At the r2SCAN meta-GGA level, SrGeO3 (P-1) shows a hole self-trapping energy of 0.77 eV and a depth of the self-trapped hole's level of 1.97 eV. According to r2SCAN meta-GGA, rocksalt SrO (Fm-3m) has a hole self-trapping energy of 0.36 eV and a depth of the self-trapped hole's level of 1.32 eV.